* Mg2Rh3In (space group P4/mmm): DFT (r2SCAN) Rh 4d partial density of states at the Fermi level per eV per Rh atom 0.51, In 5s partial density of states at the Fermi level per eV per In atom 0.031, In 5p partial density of states at the Fermi level per eV per In atom 0.21
* PdV₂S₆ (space group C2/m): r²SCAN+rVV10 elastic stiffness constant C11 48.6 GPa, elastic stiffness constant C12 11.5 GPa, elastic stiffness constant C13 21.9 GPa, elastic stiffness constant C22 182 GPa, elastic stiffness constant C23 33.5 GPa, elastic stiffness constant C33 175 GPa
* PbTiF6 (space group R-3m): hybrid DFT (HSE06) theoretical smallest valence-to-conduction band separation at the same k-point 6.11 eV, theoretical band gap including spin-orbit coupling 5.87 eV, theoretical direct band gap with SOC 6.00 eV
* Bi2(SO4)3 (space group R-3): DFT (r2SCAN) electron effective mass for density of states calculations 9.1 m_e, N_C (300 K) 6.9e+20 cm^-3, gap to the next-higher conduction band 0.00 eV, hole mass 12 m_e, m_dh* 18 m_e, N_v at 300 K 1.9e+21 cm^-3